Zr₃GeO₈ (I4̄2m) by rigid-ion Morse (force field) -> conventional cell volume (24 atoms) 265.9 Å³
CrNdOSeS (C2/m) by r2SCAN -> conventional cell volume 353.6 Å³, number of atoms in the cell 20
Co₇Fe (P6̄m2) by r2SCAN -> conventional cell volume (8 atoms) 86.56 Å³
B1 yttrium antimonide by PBEsol -> conventional cell volume (8 atoms) 228.8 Å³
MgCsN₃O₆ (R3) by PBEsol -> conventional cell volume (hexagonal axes) 443.8 Å³, number of formula units Z 3, volume per atom 13.45 Å³
PNS2 (C2) by r2SCAN+rVV10 -> conventional cell volume (Z = 4) 302.6 Å³
GaFeO₄ (I4₁md) by CHGNet 0.3.0 (machine-learned potential) -> conventional cell volume 250.2 Å³, number of formula units Z 4, volume per atom 10.43 Å³
Ti₃SiC (Pnma) by r2SCAN -> conventional cell volume 268.7 Å³, number of atoms in the cell 20
H₁₀BPO₉ (P1) by r2SCAN+rVV10 -> conventional cell volume (Z = 1) 159.6 Å³
Bi₄SnK₈ (Fd3̄m) by r2SCAN+rVV10 -> conventional cell volume (Z = 8) 4497 Å³
hcp niobium by PBE -> conventional cell volume (2 atoms) 37.31 Å³
C₁₀H₁₀O₂S₂ (C2/c) by r2SCAN+D3(BJ) -> conventional cell volume 980.4 Å³, number of atoms in the cell 96
NbBiCa₂O₆ (Pmm2) by r2SCAN+rVV10 -> conventional cell volume 161.4 Å³, number of atoms in the cell 10
NiAs-type CuSn by PBEsol -> conventional cell volume (4 atoms) 73.22 Å³
Ni₂Fe (Fmmm) by EAM (force field) -> conventional cell volume (Z = 4) 125.8 Å³
Al5AgSeS7 (R3m) by PET-OMat-S (machine-learned potential) -> conventional cell volume (hexagonal axes) 809.2 Å³, number of formula units Z 3